LiCuO (space group I4/mmm) | r²SCAN | unit cell volume (Z = 8): 269.3 Å³ | volume per atom: 11.22 Å³
V2Pd3Au3 (space group Fmmm) | MACE-MPA-0 (machine-learned potential) | unit cell volume (32 atoms): 517.9 Å³ | volume per atom: 16.18 Å³
In2Ga2P3As (space group Cm) | PET-OMat-S (machine-learned potential) | unit cell volume: 390.0 Å³ | number of formula units Z: 2
inverse perovskite Sm3InN | r²SCAN | unit cell volume: 120.2 Å³ | number of atoms in the cell: 5 | volume per atom: 24.05 Å³
MgMoB4 (space group P6/mmm) | r²SCAN | unit cell volume: 54.30 Å³ | number of formula units Z: 1 | volume per atom: 9.050 Å³
B2 PdAl | optB88-vdW | unit cell volume: 29.02 Å³ | number of formula units Z: 1 | volume per atom: 14.51 Å³
KLaSn2O6 (space group P4/mmm) | SevenNet-l3i5+D3(BJ) (machine-learned potential) | unit cell volume: 135.8 Å³ | number of atoms in the cell: 10
Pd9ZnSb2 (space group P4/mmm) | r²SCAN | unit cell volume: 187.8 Å³ | number of formula units Z: 1
ZnSiPSb (space group I212121) | LDA | unit cell volume: 353.4 Å³ | number of formula units Z: 4 | volume per atom: 22.08 Å³
HoAsS (space group Pnma) | GGA-PBE | unit cell volume (12 atoms): 247.7 Å³
Zn3Sb2P4 (space group Pna21) | r²SCAN+rVV10 | unit cell volume (Z = 4): 830.2 Å³ | volume per atom: 23.06 Å³
TaNb3W2Mo2 (space group I4mm) | HSE06 | unit cell volume: 264.7 Å³ | number of formula units Z: 2 | volume per atom: 16.55 Å³
Sr3Nb4O12 (space group Im-3) | r²SCAN | unit cell volume: 510.7 Å³ | number of atoms in the cell: 38
ordered Mg0.5Hg0.25Cd0.25S (space group I-42m) | r²SCAN+rVV10 | unit cell volume: 381.3 Å³ | number of atoms in the cell: 16
Mn2TiS4 (space group Cm) | r²SCAN (remark: doubtful) | unit cell volume (Z = 2): 260.8 Å³
Cd3Zn3SeTe5 (space group P2/m) | GGA-PBEsol | unit cell volume (Z = 1): 291.3 Å³ | volume per atom: 24.27 Å³
high-pressure clinoenstatite (MgSiO3) (space group C2/c) | SevenNet-0 (machine-learned potential) | unit cell volume (40 atoms): 420.1 Å³
HfTa2NbO8 (space group Imm2) | GGA-PBE | unit cell volume (Z = 2): 293.0 Å³ | volume per atom: 12.21 Å³
Rb2NiCr2Te4 (space group Fmmm) | r²SCAN+rVV10 | unit cell volume (Z = 4): 1122 Å³
Cs2SnBr4I2 (space group I4/mmm) | r²SCAN | unit cell volume (18 atoms): 721.6 Å³
Co3In2B2 (space group Cmmm) | PET-OMat-S (machine-learned potential) | unit cell volume (14 atoms): 166.0 Å³
SnAlF5 (space group Immm) | r²SCAN | unit cell volume (Z = 2): 207.6 Å³
CsPbF3 (space group Pnma) | HSE06 | unit cell volume: 453.6 Å³ | number of atoms in the cell: 20
ordered PbSe0.6Te0.4 (space group R3m) | GGA-PBEsol | unit cell volume (hexagonal axes, 30 atoms): 1174 Å³